{"compound": "C7H6BrNO", "space_group": "P21/c", "method": "r2SCAN+rVV10", "avg. Bader vol. (C) [Å3]": 10.4, "avg. Bader vol. (H) [Å3]": 5.6, "avg. Bader vol. (O) [Å3]": 16.0, "avg. Bader vol. (N) [Å3]": 12.5, "avg. Bader vol. (Br) [Å3]": 34.0}
{"compound": "hexagonal NiSe", "space_group": "P63/mmc", "method": "r²SCAN", "avg. Bader vol. (Ni) [Å3]": 10.9, "avg. Bader vol. (Se) [Å3]": 21.4}
{"compound": "ZrTi3N4", "space_group": "Cmmm", "method": "r²SCAN", "avg. Bader vol. (Zr) [Å3]": 10.5, "avg. Bader vol. (Ti) [Å3]": 8.0, "avg. Bader vol. (N) [Å3]": 11.7}
{"compound": "Cu2CdSnSe2S2", "space_group": "Fmm2", "method": "r²SCAN", "avg. Bader vol. (Cu) [Å3]": 14.9, "avg. Bader vol. (Cd) [Å3]": 20.7, "avg. Bader vol. (Sn) [Å3]": 20.5, "avg. Bader vol. (Se) [Å3]": 29.8, "avg. Bader vol. (S) [Å3]": 25.9}
{"compound": "RbDy(SeO4)2", "space_group": "P-3", "method": "r²SCAN", "avg. Bader vol. (Rb) [Å3]": 27.8, "avg. Bader vol. (Dy) [Å3]": 13.7, "avg. Bader vol. (Se) [Å3]": 8.5, "avg. Bader vol. (O) [Å3]": 18.4}
{"compound": "ZrTi3Bi2", "space_group": "C2/m", "method": "r²SCAN", "avg. Bader vol. (Zr) [Å3]": 18.9, "avg. Bader vol. (Ti) [Å3]": 15.8, "avg. Bader vol. (Bi) [Å3]": 37.7}
{"compound": "KBaIrH6", "space_group": "F-43m", "method": "r²SCAN", "avg. Bader vol. (K) [Å3]": 20.0, "avg. Bader vol. (Ba) [Å3]": 27.5, "avg. Bader vol. (Ir) [Å3]": 19.6, "avg. Bader vol. (H) [Å3]": 10.2}
{"compound": "beta-TiFeH", "space_group": "Pmma", "method": "r²SCAN", "avg. Bader vol. (Ti) [Å3]": 9.9, "avg. Bader vol. (Fe) [Å3]": 14.9, "avg. Bader vol. (H) [Å3]": 4.5}
{"compound": "Ba2P6O17", "space_group": "P2_1/c", "method": "r²SCAN", "avg. Bader vol. (Ba) [Å3]": 26.6, "avg. Bader vol. (P) [Å3]": 2.9, "avg. Bader vol. (O) [Å3]": 18.1}
{"compound": "Sr2Cu2AsP", "space_group": "P-6m2", "method": "r²SCAN", "avg. Bader vol. (Sr) [Å3]": 18.5, "avg. Bader vol. (Cu) [Å3]": 17.6, "avg. Bader vol. (As) [Å3]": 29.0, "avg. Bader vol. (P) [Å3]": 27.9}
{"compound": "Rb2BaMnI6", "space_group": "R-3", "method": "r2SCAN+U+rVV10", "avg. Bader vol. (Rb) [Å3]": 31.7, "avg. Bader vol. (Ba) [Å3]": 29.3, "avg. Bader vol. (Mn) [Å3]": 13.7, "avg. Bader vol. (I) [Å3]": 55.9}
{"compound": "La5NiZn2", "space_group": "Pbam", "method": "r²SCAN", "avg. Bader vol. (La) [Å3]": 28.1, "avg. Bader vol. (Ni) [Å3]": 28.0, "avg. Bader vol. (Zn) [Å3]": 31.6}
{"compound": "Cu14AgGa", "space_group": "Amm2", "method": "r²SCAN", "avg. Bader vol. (Cu) [Å3]": 11.8, "avg. Bader vol. (Ag) [Å3]": 15.1, "avg. Bader vol. (Ga) [Å3]": 12.6}
{"compound": "CaAu2Zn2", "space_group": "I4/mmm", "method": "r²SCAN", "avg. Bader vol. (Ca) [Å3]": 14.0, "avg. Bader vol. (Au) [Å3]": 27.6, "avg. Bader vol. (Zn) [Å3]": 15.1}
{"compound": "SrIrIn5", "space_group": "P4/mmm", "method": "r²SCAN", "avg. Bader vol. (Sr) [Å3]": 18.4, "avg. Bader vol. (Ir) [Å3]": 25.7, "avg. Bader vol. (In) [Å3]": 25.4}
{"compound": "Na2YGaI6", "space_group": "R3", "method": "r2SCAN+rVV10", "avg. Bader vol. (Na) [Å3]": 10.1, "avg. Bader vol. (Y) [Å3]": 16.0, "avg. Bader vol. (Ga) [Å3]": 24.6, "avg. Bader vol. (I) [Å3]": 53.0}
{"compound": "YPd2In", "space_group": "P6_3/mmc", "method": "r²SCAN", "avg. Bader vol. (Y) [Å3]": 15.4, "avg. Bader vol. (Pd) [Å3]": 22.3, "avg. Bader vol. (In) [Å3]": 20.6}
{"compound": "Bi2O(PO4)", "space_group": "C2/c", "method": "r²SCAN", "avg. Bader vol. (Bi) [Å3]": 24.4, "avg. Bader vol. (P) [Å3]": 2.9, "avg. Bader vol. (O) [Å3]": 16.4}
{"compound": "HfFeIrSn", "space_group": "F-43m", "method": "r²SCAN", "avg. Bader vol. (Hf) [Å3]": 12.8, "avg. Bader vol. (Fe) [Å3]": 13.6, "avg. Bader vol. (Ir) [Å3]": 22.1, "avg. Bader vol. (Sn) [Å3]": 17.0}
{"compound": "GdYB8", "space_group": "Cmmm", "method": "r²SCAN", "avg. Bader vol. (Gd) [Å3]": 15.6, "avg. Bader vol. (Y) [Å3]": 14.0, "avg. Bader vol. (B) [Å3]": 9.1}
{"compound": "Fe10O9F11", "space_group": "P1", "method": "r2SCAN+U", "avg. Bader vol. (Fe) [Å3]": 7.9, "avg. Bader vol. (O) [Å3]": 13.2, "avg. Bader vol. (F) [Å3]": 12.4}
{"compound": "Sc8InS4", "space_group": "I4/m", "method": "r²SCAN", "avg. Bader vol. (Sc) [Å3]": 15.5, "avg. Bader vol. (In) [Å3]": 43.7, "avg. Bader vol. (S) [Å3]": 25.2}
{"compound": "BaTbAgTe3", "space_group": "Cmcm", "method": "r2SCAN+rVV10", "avg. Bader vol. (Ag) [Å3]": 22.1, "avg. Bader vol. (Ba) [Å3]": 28.3, "avg. Bader vol. (Tb) [Å3]": 18.2, "avg. Bader vol. (Te) [Å3]": 41.3}
{"compound": "RbCr2PaO8", "space_group": "C2/m", "method": "r²SCAN", "avg. Bader vol. (Rb) [Å3]": 27.2, "avg. Bader vol. (Cr) [Å3]": 8.1, "avg. Bader vol. (Pa) [Å3]": 16.2, "avg. Bader vol. (O) [Å3]": 18.7}